First-principles data

formula & space group & theory & density [g cm⁻³] \\
\hline
In$_4$NiCe & No. 63 & r2SCAN & 8.05 \\